DFT results

At the r²SCAN+rVV10 level, Br4GaNaTl2 (P2/m) shows a Na-site Vzz of 0.124 ×10²¹ V/m², a (Vxx − Vyy)/Vzz at the Na site of 0.20, a magnitude of the Na quadrupole coupling constant of 0.313 MHz, a maximum sodium nuclear quadrupole resonance (NQR) frequency of 0.158 MHz, a Ga-site Vzz of 0.42 ×10²¹ V/m² and a (Vxx − Vyy)/Vzz at the Ga site of 0.71. At the r²SCAN level, F7KMg2Rb2 (I4/mmm) shows a Rb-site Vzz of 0.57 ×10²¹ V/m², a (Vxx − Vyy)/Vzz at the Rb site of 0.00, a magnitude of the Rb quadrupole coupling constant of 1.83 MHz, a maximum rubidium nuclear quadrupole resonance (NQR) frequency of 0.916 MHz, a K-site Vzz of 0.027 ×10²¹ V/m² and a (Vxx − Vyy)/Vzz at the K site of 0.00. According to r²SCAN, BaO6PtTa (P312) has a Ba-site Vzz of -10.5 ×10²¹ V/m², a (Vxx − Vyy)/Vzz at the Ba site of 0.03, a magnitude of the Ba quadrupole coupling constant of 59.8 MHz, a maximum barium nuclear quadrupole resonance (NQR) frequency of 29.9 MHz, a Ta-site Vzz of 15.9 ×10²¹ V/m² and a (Vxx − Vyy)/Vzz at the Ta site of 0.05. According to r²SCAN+rVV10, Ce3K4NaS8 (R-3m) has a Na-site Vzz of 0.35 ×10²¹ V/m², a (Vxx − Vyy)/Vzz at the Na site of 0.00, a magnitude of the Na quadrupole coupling constant of 0.888 MHz and a maximum sodium nuclear quadrupole resonance (NQR) frequency of 0.444 MHz. At the r²SCAN level, Na3NbO4 (P2/c) shows a Nb-site Vzz of -2.50 ×10²¹ V/m², a (Vxx − Vyy)/Vzz at the Nb site of 0.76, a magnitude of the Nb quadrupole coupling constant of 19.4 MHz and a maximum niobium nuclear quadrupole resonance (NQR) frequency of 3.07 MHz. At the r²SCAN level, AcHf2LiN4 (Cmcm) shows a Li-site Vzz of -0.08 ×10²¹ V/m², a (Vxx − Vyy)/Vzz at the Li site of 0.88, a magnitude of the Li quadrupole coupling constant of 0.078 MHz, a maximum lithium nuclear quadrupole resonance (NQR) frequency of 0.044 MHz, an Ac-site Vzz of -24.0 ×10²¹ V/m² and a (Vxx − Vyy)/Vzz at the Ac site of 0.60. At the r²SCAN+rVV10 level, Bi4La5Sb (I4/m) shows a Bi-site Vzz of 0.82 ×10²¹ V/m², a (Vxx − Vyy)/Vzz at the Bi site of 0.08, a magnitude of the Bi quadrupole coupling constant of 8.39 MHz, a maximum bismuth nuclear quadrupole resonance (NQR) frequency of 1.40 MHz, a Sb-site Vzz of 0.80 ×10²¹ V/m² and a (Vxx − Vyy)/Vzz at the Sb site of 0.00. At the r²SCAN+U level, ClCoO3Sr2 (P21/m) shows a Co-site Vzz of 19.2 ×10²¹ V/m², a (Vxx − Vyy)/Vzz at the Co site of 0.04, a magnitude of the Co quadrupole coupling constant of 195 MHz, a maximum cobalt nuclear quadrupole resonance (NQR) frequency of 41.9 MHz, a Cl-site Vzz of -0.54 ×10²¹ V/m² and a (Vxx − Vyy)/Vzz at the Cl site of 0.24.